DFT results

Calculations on K2RbAsBr6 (R3) with r2SCAN+rVV10 yield an energy above hull (E_hull) of 73 meV per atom, a cohesive energy of the solid of 2.80 eV per atom and a ρ of 3.27 g/cm^3.
With r2SCAN+rVV10, we obtain for Bi3Te4 (bismuth telluride) (Cmmm) a volume-normalized absorption cross section of a small nanosphere in water (400–700 nm) of 12 μm²/μm³ and a volume-normalized absorption cross section of a small nanosphere in water (700–1350 nm) of 4.7 μm²/μm³.
Calculations on Ga16Sr7PoTe16Se16 (P2) with HSEsol yield a calculated band-gap energy of 1.90 eV.
With r2SCAN with HSE06 band edges, we obtain for Mo on Nb's site in B-Nb2O5 (C2/c) (remark: further charges may be stable) a photoluminescence linewidth at 300 K for recombination of a valence-band hole with the defect in charge state 0 of 0.62 eV.
Calculations on GaCuI3Br (P1) (at 300 K) with r2SCAN+rVV10 yield a cubic anharmonicity of the forces at classical thermal amplitudes as a percentage of the harmonic term of 23, a four-phonon percentage of the total scattering rate of heat-carrying phonons of 19 and a percentage of lattice thermal conductivity from wave-like tunnelling of 6.
Calculations on Ra2CeRuO6 (radium cerium ruthenium oxide) (Fm-3m) with r²SCAN yield an energy above hull (E_hull) of 5 meV per atom, a cohesive energy of the solid of 5.71 eV per atom, a ρ of 8.50 g/cm^3 and a ΔHf (incl. SOC) of -2.690 eV per atom.
Calculations on CaSb2O4 (P42/mbc) with a calculation of effective masses (r2SCAN on HSE06's structure, without spin-orbit coupling) yield a m*_DOS,e of 0.99 mₑ, a DOS effective mass md* for holes of 3.13 mₑ, a mean hole effective mass mh* of 1.72 mₑ, a closest approach in energy of the next band to the lowest conduction band in the vicinity of the CBM of 0.35 eV, an electron effective mass in the lightest direction of 0.93 mₑ and an electron effective mass in the heaviest direction of 1.27 mₑ.
With r²SCAN, we obtain for SrPt2Ga5 intermetallic (Immm) a modulus of rigidity (G) of 41.5 GPa, a tensile modulus of 107 GPa, a Poisson's ratio (μ) of 0.29, a ρ of 9.06 g/cm^3, an inverse volume compressibility of 84.5 GPa and an AU of 0.17.
Calculations on the Ir2GeSiP2(110) surface (Pm) with r²SCAN (remark: may be polar) yield an E_surf of 1.46 J m-2.
With AM05, we obtain for CdAg2GeS4 (I-42m) an atomic volume of 22.6 Å³/atom.
Calculations on Y2MnGaC (yttrium manganese gallium carbide) (P4/mmm) with r²SCAN yield a number of 4d electrons per yttrium atom in filled states of 2.0, an Y 4d-band center vs. EF (occupied states) of -2.39 eV, a number of 3d electrons per manganese atom in filled states of 5.5, a Mn 3d-band center vs. EF (occupied states) of -3.04 eV, a number of 4s electrons per gallium atom in filled states of 1.2 and a Ga 4s-band center vs. EF (occupied states) of -6.28 eV.
Calculations on C15 NbCo2 (Fd-3m) with r²SCAN yield a C11 of 284 GPa, a C12 of 174 GPa and a C44 of 120 GPa.